DFT results

r2SCAN meta-GGA gives TiPdPtCu [F-43m] a reflectivity (450 nm) of 59 %, a reflectivity (550 nm) of 49 %, a reflectivity (633 nm) of 53 % and a reflectivity (650 nm) of 52 %.
r²SCAN+rVV10 gives Sr2PtBr [P21/m] a reflectivity (450 nm) of 28 %, a reflectivity (550 nm) of 30 %, a reflectivity (633 nm) of 31 % and a reflectivity (650 nm) of 32 %.
r2SCAN meta-GGA gives V3W2Cr4 [P-3m1] a reflectivity (450 nm) of 57 %, a reflectivity (550 nm) of 58 %, a reflectivity (633 nm) of 58 % and a reflectivity (650 nm) of 59 %.
r2SCAN meta-GGA gives La3Ga3Al2 [Cmcm] a reflectivity (450 nm) of 49 %, a reflectivity (550 nm) of 50 %, a reflectivity (633 nm) of 51 % and a reflectivity (650 nm) of 51 %.
r2SCAN meta-GGA predicts that RhPdB [C2/m] has a reflectivity (450 nm) of 49 %, a reflectivity (550 nm) of 57 %, a reflectivity (633 nm) of 61 % and a reflectivity (650 nm) of 61 %.
r2SCAN meta-GGA predicts that La2Ag3GaAl4 [P-4m2] has a reflectivity (450 nm) of 53 %, a reflectivity (550 nm) of 53 %, a reflectivity (633 nm) of 56 % and a reflectivity (650 nm) of 55 %.
r2SCAN meta-GGA gives Mg3Ag2Bi [P4/mmm] a reflectivity (450 nm) of 76 %, a reflectivity (550 nm) of 84 %, a reflectivity (633 nm) of 83 % and a reflectivity (650 nm) of 82 %.
r²SCAN+rVV10 gives BaMgAgSb2 [I-4m2] a reflectivity (450 nm) of 47 %, a reflectivity (550 nm) of 40 %, a reflectivity (633 nm) of 37 % and a reflectivity (650 nm) of 36 %.